{"compound": "NaBaInP2", "space_group": "I-4m2", "method": "HSEsol", "unit cell volume (Z = 2) [Å³]": 244.0}
{"compound": "Y2Th2UO10", "space_group": "R-3m", "method": "DFT (r2SCAN)", "volume of the conventional unit cell (hexagonal axes, 45 atoms) [Å³]": 609.8}
{"compound": "Ag2Sb", "space_group": "Fm-3m", "method": "DFT (PBEsol)", "cell volume (12 atoms) [Å³]": 268.8, "volume per atom [Å³]": 22.40}
{"compound": "Li2HgSiTe2S2", "space_group": "C2", "method": "DFT (r2SCAN)", "volume of the conventional unit cell (16 atoms) [Å³]": 401.6}
{"compound": "La2PdCuO6", "space_group": "R-3", "method": "DFT (r2SCAN)", "volume of the unit cell (hexagonal axes, 30 atoms) [Å³]": 365.8}
{"compound": "Li2AgBi", "space_group": "Fm-3m", "method": "DFT-LDA", "unit cell volume (16 atoms) [Å³]": 274.8, "volume per atom [Å³]": 17.17}
{"compound": "Mg2SiO4", "space_group": "P-3m1", "method": "DFT (r2SCAN)", "unit cell volume (Z = 2) [Å³]": 145.9}
{"compound": "In2Ga2Al2AsSb5", "space_group": "P1", "method": "MACE-MPA-0 (machine-learned potential)", "unit cell volume (Z = 1) [Å³]": 367.3}
{"compound": "Zr7Ge2C6", "space_group": "P6_3/mmc", "method": "DFT (r2SCAN)", "unit cell volume [Å³]": 438.3, "number of formula units Z": 2, "volume per atom [Å³]": 14.61}
{"compound": "CoPt7", "space_group": "Fm-3m", "method": "r²SCAN+rVV10", "volume of the conventional unit cell [Å³]": 473.6, "number of atoms in the cell": 32}
{"compound": "rocksalt PbSe", "space_group": "Fm-3m", "method": "SevenNet-0 (machine-learned potential)", "cell volume (8 atoms) [Å³]": 241.0}
{"compound": "SrAg3Al2", "space_group": "P6/mmm", "method": "DFT (r2SCAN)", "conventional cell volume (6 atoms) [Å³]": 123.9}
{"compound": "ordered ZnSe0.25S0.75", "space_group": "P-43m", "method": "r²SCAN+rVV10", "cell volume V [Å³]": 160.7, "number of atoms in the cell": 8, "volume per atom [Å³]": 20.09}
{"compound": "MgSnO3", "space_group": "C2/m", "method": "DFT (r2SCAN)", "cell volume V (20 atoms) [Å³]": 235.8}
{"compound": "RbAcTiO4", "space_group": "P2_12_12_1", "method": "DFT (r2SCAN)", "volume of the conventional unit cell (28 atoms) [Å³]": 469.3}
{"compound": "RbBaP", "space_group": "Pnma", "method": "hybrid DFT (HSE06)", "unit-cell volume (Z = 4) [Å³]": 445.0}
{"compound": "ScHfSn", "space_group": "P4/nmm", "method": "DFT (r2SCAN)", "cell volume V [Å³]": 139.7, "number of atoms in the cell": 6}
{"compound": "Li2YBiI6", "space_group": "P2_1/m", "method": "DFT (r2SCAN)", "unit cell volume (20 atoms) [Å³]": 748.2}
{"compound": "LaNiCu2", "space_group": "R3m", "method": "DFT (r2SCAN)", "volume of the unit cell (hexagonal axes, Z = 3) [Å³]": 215.2, "volume per atom [Å³]": 17.94}
{"compound": "SrBe3O4", "space_group": "P6_322", "method": "DFT (r2SCAN)", "unit cell volume [Å³]": 162.6, "number of atoms in the cell": 16, "volume per atom [Å³]": 10.16}
{"compound": "HgAsO3I", "space_group": "R-3", "method": "r²SCAN+rVV10", "volume of the conventional unit cell (hexagonal axes, Z = 6) [Å³]": 798.1, "volume per atom [Å³]": 22.17}
{"compound": "fcc Ir", "method": "DFT (r2SCAN)", "unit cell volume (4 atoms) [Å³]": 57.15}
{"compound": "Sr2LaYAg2Se6", "space_group": "Cm", "method": "SevenNet-l3i5 (machine-learned potential)", "conventional cell volume (24 atoms) [Å³]": 660.0, "volume per atom [Å³]": 27.50}
{"compound": "ZrS2", "space_group": "Pca21", "method": "PET-MAD-S 1.6 (machine-learned potential)", "volume of the conventional unit cell [Å³]": 242.9, "number of atoms in the cell": 12}
{"compound": "ordered Ge0.2Sn0.8Se0.2Te0.8", "space_group": "I4mm", "method": "PET-MAD-S 1.6 (machine-learned potential)", "cell volume (20 atoms) [Å³]": 614.3}
{"compound": "GeSi13", "space_group": "R3m", "method": "DFT (PBE)", "cell volume (hexagonal axes) [Å³]": 866.8, "number of atoms in the cell": 42}
{"compound": "Sc3UCo6Ge2", "space_group": "P3m1", "method": "PBEsol+SOC", "conventional cell volume [Å³]": 164.1, "number of formula units Z": 1, "volume per atom [Å³]": 13.67}
{"compound": "CeFe2Ge2", "space_group": "I4/mmm", "method": "PET-OMat-S (machine-learned potential)", "cell volume V (10 atoms) [Å³]": 165.8}
{"compound": "Mn2Co3Al", "space_group": "Cmmm", "method": "DFT (r2SCAN)", "unit cell volume [Å³]": 136.7, "number of formula units Z": 2}
{"compound": "SrRhSi", "space_group": "P4/nmm", "method": "DFT (r2SCAN)", "volume of the unit cell (6 atoms) [Å³]": 148.3}
{"compound": "Nb2Mo3Co3", "space_group": "Amm2", "method": "PET-OMat-S (machine-learned potential)", "unit cell volume [Å³]": 233.2, "number of atoms in the cell": 16}
{"compound": "HfZr5C", "space_group": "Cm", "method": "DFT (r2SCAN)", "unit cell volume (14 atoms) [Å³]": 295.1}